BiNaTe2O8 [C2, #5] by DFT (PBEsol) → minimum principal piezoelectric strain coefficient for a field along the polar axis -1.4 pC/N, max. thickness-shear k² 7.6 %, maximum effective transverse piezoelectric coefficient e31,f 0.98 C/m², max. harvester FoM e31,f²/ε 7.7 GPa
Na3Li4Zn3Cl13 [P63] by DFT (r2SCAN) → minimum principal piezoelectric strain coefficient for a field along the polar axis -5.0 pC/N, max. thickness-shear k² 4.0 %, maximum effective transverse piezoelectric coefficient e31,f 0.18 C/m², max. harvester FoM e31,f²/ε 0.7 GPa